First-principles data

Compound, Symmetry, Theory, Highest NQR line (O) [MHz]
Ac2GaAlO6, Fm-3m, r2SCAN, 0.858
InOY2Zr, P4/mmm, r2SCAN, 0.383